{"formula": "monoclinic ZrO2", "sg": "P2_1/c, no. 14", "case": "niobium–magnesium defect pair (Nb_{Zr}–Mg_{Zr})", "xc": "HSE06", "pair binding energy ((Mg_{Zr}–Nb_{Zr})^{1-} formed from Mg_{Zr}^{2-} + Nb_{Zr}^{1+}, energy cost of separating the pair) [eV]": 0.55, "pair binding energy ((Mg_{Zr}–Nb_{Zr})^{2-} formed from Mg_{Zr}^{2-} + Nb_{Zr}^{0}, energy cost of separating the pair) [eV]": 0.10, "pair binding energy ((Mg_{Zr}–Nb_{Zr})^{3-} formed from Mg_{Zr}^{2-} + Nb_{Zr}^{1-}, energy cost of separating the pair) [eV]": -0.30}
{"formula": "SrRuGa3", "sg": "C2/m, no. 12", "xc": "r2SCAN", "electric field gradient (EFG) Vzz at strontium nuclei [×10²¹ V/m²]": -3.62, "quadrupole asymmetry parameter for strontium": 0.10, "absolute value of the nuclear quadrupole coupling constant of strontium [MHz]": 26.7, "highest ν_NQR(Sr) [MHz]": 4.45, "electric field gradient (EFG) Vzz at ruthenium nuclei [×10²¹ V/m²]": 1.56, "quadrupole asymmetry parameter for ruthenium": 0.27}
{"formula": "Mg7In", "sg": "I4/mmm, no. 139", "xc": "r2SCAN", "shear modulus [GPa]": 23.5, "E-modulus [GPa]": 59.3, "lateral contraction ratio ν": 0.26, "ρ_calc [g cm⁻³]": 2.63, "bulk modulus B [GPa]": 41.7, "universal elastic anisotropy index": 0.17}
{"formula": "Y5As", "sg": "R-3m", "xc": "PBEsol", "average DOS within approximately ±0.2 eV of the Fermi level [states/eV per atom]": 1.265, "VRH shear modulus G [GPa]": 23.30, "E_Hill [GPa]": 59.45, "second-order elastic constant C11 [GPa]": 79.60, "second-order elastic constant C12 [GPa]": 31.40, "second-order elastic constant C13 [GPa]": 24.44}
{"formula": "Cu0.254Pt0.746", "sg": "Fm-3m", "case": "random alloy", "xc": "r2SCAN", "mixing enthalpy [meV per atom]": -92.1, "enthalpic interaction parameter [eV per shared site]": -0.486, "ρ_calc [g cm⁻³]": 18.56, "relative volume of mixing ΔV_mix/V_Vegard [%]": 1.5}
{"formula": "In2MoSbO8", "sg": "Cmmm, no. 65", "case": "T/K = 600", "xc": "r²SCAN+U", "intragrain lattice thermal conductivity along a for a grain size of 100 nm [W/m·K]": 8.1, "b-axis lattice thermal conductivity of a single 100 nm grain [W/m·K]": 5.1, "κL along c in a single 100 nm grain [W/m·K]": 11}
{"formula": "P63/mmc Ho(10-10) on Fm-3m KF(100)", "xc": "r²SCAN+rVV10", "minimum atom–atom distance between film and substrate [Å]": 2.25, "interface dipole barrier [eV]": 3.47}
{"formula": "Ba2Ni3Ga5", "sg": "Ibam", "xc": "r2SCAN", "absorption cross section per particle volume (C_abs/V) for a small sphere immersed in water, 400 to 700 nm [μm²/μm³]": 21, "absorption cross section per particle volume (C_abs/V) for a small sphere immersed in water, 700 to 1350 nm [μm²/μm³]": 6.0}
{"formula": "PdCu6Zn", "sg": "P4/mmm, no. 123", "xc": "r2SCAN", "V/N [Å^3/atom]": 12.2}
{"formula": "Cs2ThSnTe4", "sg": "P2/m, no. 10", "xc": "r²SCAN+rVV10", "electric field gradient (EFG) Vzz at thorium nuclei [×10²¹ V/m²]": -13.9, "quadrupole asymmetry parameter for thorium": 0.67, "absolute value of the nuclear quadrupole coupling constant of thorium [MHz]": 1048, "highest ν_NQR(Th) [MHz]": 293, "electric field gradient (EFG) Vzz at tin nuclei [×10²¹ V/m²]": 3.54, "quadrupole asymmetry parameter for tin": 0.03}
{"formula": "Co2Ni4Zn", "sg": "C2/m, no. 12", "xc": "r2SCAN", "formation energy [eV atom⁻¹]": -0.03}
{"formula": "Rh6CuZn", "sg": "C2/m, no. 12", "xc": "r2SCAN", "average QTAIM atomic volume of Rh [Å³]": 14.5, "average QTAIM atomic volume of Cu [Å³]": 10.4, "average QTAIM atomic volume of Zn [Å³]": 10.2}
{"formula": "amorphous Si73Y27 oxynitride with 48% N", "xc": "r²SCAN+rVV10", "remark": "a learned potential made the glass", "cv (harmonic, 100 K) [J g⁻¹ K⁻¹]": 0.194, "cv (harmonic, 150 K) [J g⁻¹ K⁻¹]": 0.315, "cv (harmonic, 200 K) [J g⁻¹ K⁻¹]": 0.420, "cv (harmonic, 250 K) [J g⁻¹ K⁻¹]": 0.507, "cv (harmonic, 300 K) [J g⁻¹ K⁻¹]": 0.579, "cv (harmonic, 400 K) [J g⁻¹ K⁻¹]": 0.684}
{"formula": "BaGaNbO5", "sg": "C2/c, no. 15", "case": "conduction electrons", "xc": "HSE06 with spin–orbit coupling", "thermopower at 900 K for a doping level of 1e+18 cm⁻³ [μV/K]": -756, "thermopower at 900 K for a doping level of 1e+19 cm⁻³ [μV/K]": -558, "thermopower at 900 K for a doping level of 1e+20 cm⁻³ [μV/K]": -362, "thermopower at 900 K for a doping level of 1e+21 cm⁻³ [μV/K]": -178}
{"formula": "KGdS2", "sg": "R-3m, no. 166", "xc": "r2SCAN", "formation energy [eV atom⁻¹]": -2.15}
{"formula": "LiAuO2", "sg": "I4_122, no. 98", "xc": "r2SCAN", "conduction-band effective mass [mₑ]": 1.10}
{"formula": "BaSbO2Cl", "sg": "Cmcm, no. 63", "xc": "GAM", "maximum zone-centre phonon frequency ω_max of the modelled cell [1/cm]": 557.7}
{"formula": "Mn22CoC6", "sg": "Fm-3m, no. 225", "xc": "r2SCAN", "average QTAIM charge of Mn [e]": 0.43, "average QTAIM charge of Co [e]": -0.40, "average QTAIM charge of C [e]": -1.52}
{"formula": "Pb2Cd2SnSe5", "sg": "P-1", "xc": "PBEsol", "unit-cell parameter a [Å]": 4.174, "b-axis lattice constant [Å]": 7.203, "c-axis length [Å]": 9.299, "ρ_calc [g cm⁻³]": 7.501, "mean NN distance [Å]": 2.880}
{"formula": "V2O5", "sg": "Cc", "case": "N on O's site, site 4a at 0.33 0.5 0.32", "xc": "r²SCAN with HSE06 band edges", "remark": "further charges may be stable", "E(3+/2+) - E_VBM [eV]": 1.01, "E_CBM - E(3+/2+) [eV]": 1.96, "E(2+/1+) - E_VBM [eV]": 1.79, "E_CBM - E(2+/1+) [eV]": 1.19, "E(1+/1-) - E_VBM [eV]": 1.93, "E_CBM - E(1+/1-) [eV]": 1.04}
{"formula": "BaCu3O4", "sg": "Cmmm, no. 65", "xc": "r2SCAN", "αa (300 K) [10⁻⁶/K]": 2.4, "axial thermal expansivity (1/b)(db/dT) at 300 K [10⁻⁶/K]": 2.4, "linear thermal expansion coefficient along the c axis at 300 K [10⁻⁶/K]": 31.0}
{"formula": "K2MnBr4", "sg": "I4/mmm, no. 139", "xc": "r2SCAN", "remark": "not the ground state; doubtful", "conduction-band effective mass [mₑ]": 1.13}
{"formula": "Ti4NbC4", "sg": "I4/m", "xc": "r2SCAN", "average DOS within approximately ±0.2 eV of the Fermi level [states/eV per atom]": 0.399}
{"formula": "I-42d ZnSiAs2(110) on I-42d ZnGeP2(110)", "xc": "r²SCAN+rVV10 with HSE06 band edges", "remark": "not checked against measurements", "valence band offset ΔEv (positive if lower in ZnGeP2) [eV]": 0.27, "conduction band offset ΔEc (positive if lower in ZnGeP2) [eV]": 0.10}